monoclinic Bi2 O8 Sb1 V1 [#13], 2 + 2 superlattice
functional: HSE06
theoretical density: 7.402 g/cm3
average nearest-neighbour interatomic distance: 1.906 angstrom
lattice parameter b: 11.31 angstrom
c lattice constant: 5.062 angstrom
∠(a, c) of the conventional cell: 97.46 °
average nearest-neighbor distance around V (CN = 4): 1.722 angstrom

Ge19.8Ta11.6O68.6 glass
functional: r2SCAN+rVV10
remark: a learned potential made the glass
density (d): 5.234 g/cm3
Young's modulus E: 64.0 GPa
avg. CN of cations: 4.61
average bond length: 1.837 angstrom
energy of formation: -2.24 eV atom⁻¹

triclinic Cd2 Hg2 S3 Se3 Zn2 [#1], P1 order with 56% unlike pairs
functional: r2SCAN
theoretical density: 5.980 g/cm3
average nearest-neighbour interatomic distance: 2.468 angstrom
a-axis length: 8.273 angstrom
lattice parameter b: 8.309 angstrom
c lattice constant: 9.283 angstrom

Ag2Zn2GeSiTe6 [P21]
functional: r2SCAN
theoretical density: 5.38 g/cm3
energy relative to competing phases: 38 meV per atom
cohesive energy (E_coh): 2.79 eV atom⁻¹

GeSbTeSe glass (atomic ratio Ge:Sb:Te:Se = 39:23:28:10)
functional: r2SCAN+rVV10
remark: a learned potential made the glass
density (d): 5.547 g/cm3
Young's modulus E: 30.908 GPa
mean coordination number (MCN): 3.073
average bond length: 2.679 angstrom
energy of formation: 0.052 eV atom⁻¹

tetragonal silver aluminum fluoride (Ag2AlF5) [#107]
functional: rev-vdW-DF2
theoretical density: 4.689 g/cm3
average nearest-neighbour interatomic distance: 1.923 angstrom
average nearest-neighbor distance around Ag (CN = 4): 2.390 angstrom

Si16.8Y7.5Al7.2Ge4.3O64.2 glass
functional: r2SCAN+rVV10
remark: a learned potential made the glass
density (d): 3.356 g/cm3
Young's modulus E: 79.482 GPa
avg. CN of cations: 4.633
average bond length: 1.876 angstrom
energy of formation: -3.022 eV atom⁻¹

monoclinic tantalum molybdenum oxide (TaMo2O8) [#8]
functional: r2SCAN+U
theoretical density: 4.71 g/cm3